r²SCAN predicts that NaSrPt6B2 [P6/mmm, No. 191] has a L* of 82, a CIE a* of 2, a color parameter b* of 2 and a C*ab of 3.